First-principles data

Cs2VF6 (Immm) by HSE -> calculated lowest direct bandgap 3.36 eV
N1 Rh1 Ti3 (#63) by r²SCAN -> bulk modulus B 201 GPa
Eu3 Pt2 (#148), point defect Sr$_{\mathrm{Eu}}$ (10-fold site), substitution level 1/18 by r²SCAN -> density of electronic states g(E) within roughly 0.4 eV on either side of the Fermi level 3.567 states/eV per atom, electron spin polarization in an energy window around E$_{F}$ 88.44 %, total spin moment m$_{s}$ of the cell 120.7 μ_B, largest on-site spin moment 6.891 μ_B
Ge3 Mo8 Si1 (#89) by r²SCAN (remark: without LO-TO splitting) -> top zone-centre optical mode 416 cm^-1
Au7InSn2Sb2 (Fmmm), Zn substituting for Au (6-fold site), 1 in 14 by r²SCAN (remark: doubtful) -> substitution energy 0.33 eV
As1 Pt5 Sc1 (#123) by r²SCAN -> first-neighbor distance r(Pt–As) 2.53 Å, smallest platinum–platinum separation d$_{min}$ 2.82 Å, first-neighbor distance r(Sc–Pt) 2.82 Å
C1 Cu1 Na2 O7 S1 (#11) by r²SCAN+U -> net magnetization 0.076 T
Hf2Au3 (P4/nmm), (100) surface, 8.8 Å film by r²SCAN -> density of electronic states g(E) within roughly 0.2 eV on either side of the Fermi level 0.501 states/eV per atom